DFT results

CaPdCuGa2 (space group I-4m2) by PET-OMat-S (machine-learned potential) => cell volume V 190.7 Å³, number of formula units Z 2
Sc4BCl5 (space group No. 12) by DFT-r2SCAN => cell volume V 411.8 Å³, number of formula units Z 2